First-principles data

monoclinic MgAg<sub>8</sub>Au<sub>2</sub> (C2/m) by r²SCAN => average Mg Bader charge 1.58 e, average Ag Bader charge -0.12 e, average Au Bader charge -0.32 e
monoclinic InAsS (P2<sub>1</sub>/m), +1.6% uniaxial strain along [100] by GGA-PBEsol => minimum optical phonon frequency ω<sub>min</sub> at the Γ point (imaginary modes negative) 20.86 cm^-1